Within r²SCAN+rVV10, cubic Rb2CuFeCl6 (Fm-3m, no. 225) is found to have a conventional cell volume (40 atoms) of 932.8 Å³.

orthorhombic BaInSb (Cmc21, no. 36) was studied in DFT-PBEsol, where its unit-cell volume equals 435.9 Å³ and its number of atoms in the cell equals 12.

monoclinic Ag4In (C2/m, no. 12) was studied in DFT (LDA), where its cell volume (Z = 2) equals 170.0 Å³ and its volume per atom equals 17.00 Å³.

Within DFT (r2SCAN), CaSrMgMoO6 (F-43m) is found to have a unit cell volume of 480.8 Å³, a number of atoms in the cell of 40 and a volume per atom of 12.02 Å³.

tetragonal double perovskite Cs2AgAuCl6 was studied in PET-OMat-S (machine-learned potential), where its cell volume V equals 644.6 Å³ and its number of formula units Z equals 2.

Within MS1, tetragonal ordered In0.5Ga0.5N (I-42d, no. 122) is found to have a cell volume V (16 atoms) of 214.9 Å³.

tetragonal ScGaO3 (I4/mcm, no. 140) was studied in MACE-MPA-0+D3(BJ) (machine-learned potential), where its unit cell volume equals 208.3 Å³ and its number of formula units Z equals 4.

orthorhombic TiWB2 (Amm2, no. 38) was studied in DFT (r2SCAN), where its cell volume equals 81.92 Å³, its number of atoms in the cell equals 8 and its volume per atom equals 10.24 Å³.

orthorhombic KNi2TeSe (Cmcm, no. 63) was studied in HISS, where its volume of the unit cell equals 438.0 Å³, its number of atoms in the cell equals 20 and its volume per atom equals 21.90 Å³.

trigonal ZrSn2S6 (P-31m, no. 162) was studied in rev-vdW-DF2, where its unit cell volume (9 atoms) equals 209.4 Å³ and its volume per atom equals 23.26 Å³.

cubic WMoCl6 (Fm-3m, no. 225) was studied in r²SCAN+rVV10, where its unit cell volume equals 903.7 Å³ and its number of formula units Z equals 4.

Within DFT (r2SCAN), orthorhombic trilithium hexafluoroaluminate (Pna21, no. 33) is found to have a unit-cell volume (40 atoms) of 374.8 Å³ and a volume per atom of 9.370 Å³.